DFT results

| Compound | Symmetry | Theory | Remark | Result |
|---|---|---|---|---|
| LiMn2Al8 | Pbam | r²SCAN | - | conventional cell volume 723.8 Å³; number of atoms in the cell 44 |
| monoclinic Ca₄GeN₄ | P2₁/c, monoclinic | PBEsol | - | conventional cell volume 544.3 Å³; number of formula units Z 4; volume per atom 15.12 Å³ |
| monoclinic SnSi₅C₂ | Cm, monoclinic | PBE | - | conventional cell volume 266.3 Å³; number of formula units Z 2; volume per atom 16.65 Å³ |
| rhombohedral CdHg₆Se₇ | R3m, rhombohedral | PBEsol | - | conventional cell volume (hexagonal axes) 1207 Å³; number of atoms in the cell 42 |
| trigonal SrGe₂Te₃ | P-3m1, trigonal | HSE06 | - | conventional cell volume (Z = 1) 181.0 Å³; volume per atom 30.17 Å³ |
| orthorhombic Y₄BSe₃ | Cmmm, orthorhombic | r2SCAN+rVV10 | - | conventional cell volume 365.8 Å³; number of formula units Z 2; volume per atom 22.86 Å³ |
| α-LiFePO₄ | - | AM05 | - | conventional cell volume (28 atoms) 288.4 Å³ |
| tetragonal Sc₃CdGa₂ | P4/mmm, tetragonal | r2SCAN+D3(BJ) | - | conventional cell volume 115.5 Å³; number of atoms in the cell 6; volume per atom 19.24 Å³ |
| Sc4SiSe3 | I4/mmm | r2SCAN-L | - | conventional cell volume 326.2 Å³; number of formula units Z 2 |
| cubic CuV₂Se₄ | Fd-3m, cubic | SevenNet-l3i5 (machine-learned potential) | - | conventional cell volume 1122 Å³; number of atoms in the cell 56 |
| Y2TaTe5 | P-1 | r2SCAN+rVV10 | - | conventional cell volume (Z = 8) 2058 Å³; volume per atom 32.15 Å³ |
| monoclinic Al₄SnO₈ | C2/m, monoclinic | MACE-MPA-0 (machine-learned potential) | - | conventional cell volume (Z = 2) 283.4 Å³; volume per atom 10.90 Å³ |
| Ca2AuCu4As3 | P-4m2 | SevenNet-0 (machine-learned potential) | - | conventional cell volume 180.2 Å³; number of atoms in the cell 10 |
| tetragonal Ti₂Bi | I4/mmm, tetragonal | PET-OMat-S (machine-learned potential) | - | conventional cell volume (12 atoms) 248.4 Å³ |
| monoclinic W₃MoSe₄Te₄ | Cm, monoclinic | PBE+D3(BJ) | - | conventional cell volume 526.8 Å³; number of formula units Z 2 |
| rhombohedral MgAl₂TiO₆ | R-3, rhombohedral | PBEsol | - | conventional cell volume (hexagonal axes, 30 atoms) 297.7 Å³ |
| monoclinic PbSiGe₄ | Cc, monoclinic | r²SCAN | - | conventional cell volume (24 atoms) 596.0 Å³; volume per atom 24.83 Å³ |
| monoclinic Ga₃P₂As | Cc, monoclinic | GFN1-xTB (tight binding) | - | conventional cell volume (Z = 4) 550.7 Å³ |
| tetragonal MgLa₂Y | P4mm, tetragonal | GAM | - | conventional cell volume 136.3 Å³; number of formula units Z 1; volume per atom 34.07 Å³ |
| Mg8TcSn7Sb16 | P-4 | r2SCAN+rVV10 | - | conventional cell volume 1082 Å³; number of atoms in the cell 32 |
| orthorhombic Y₂CuTe | Cmcm, orthorhombic | PET-OMat-S (machine-learned potential) | - | conventional cell volume 409.2 Å³; number of atoms in the cell 16 |
| SiO2 | P6222 | SG4 | - | conventional cell volume 124.5 Å³; number of formula units Z 3 |
| BaSr3Ca4Sn4 | Pm | HSE06 | - | conventional cell volume 432.6 Å³; number of atoms in the cell 12 |
| cubic NaK₃TiS₄ | P-43m, cubic | r²SCAN | - | conventional cell volume 403.5 Å³; number of atoms in the cell 9 |
| tetragonal CdBe₅Se₆ | P-4m2, tetragonal | HSE06 | - | conventional cell volume (Z = 2) 449.8 Å³ |
| tetragonal V₄WC₄ | I4/m, tetragonal | HSEsol+SOC | - | conventional cell volume (Z = 2) 172.6 Å³ |
| Cs3ScO3 | P21/c | r2SCAN+rVV10 | - | conventional cell volume (Z = 4) 678.2 Å³; volume per atom 24.22 Å³ |
| MoVC | P21/m | r2SCAN+SOC | - | conventional cell volume 69.94 Å³; number of formula units Z 2; volume per atom 11.66 Å³ |
| hexagonal Li₂Ga | P-62m, hexagonal | PBEsol | doubtful | conventional cell volume (Z = 3) 141.0 Å³ |
| triclinic MgBe₂H₆ | P-1, triclinic | r²SCAN | - | conventional cell volume 161.3 Å³; number of atoms in the cell 18 |
| rhombohedral BaBi₂O₄ | R-3m, rhombohedral | HSE06+D3 | - | conventional cell volume (hexagonal axes) 431.7 Å³; number of atoms in the cell 21 |
| monoclinic ordered Ga₀.₅Al₀.₅Sb | Cm, monoclinic | AM05 | - | conventional cell volume (8 atoms) 184.3 Å³ |